When the iridium(111)/lithium tantalate (10−10) (lithium niobate type) interface is calculated with r2SCAN+rVV10, the equilibrium interface separation d_eq is 2.09 Å.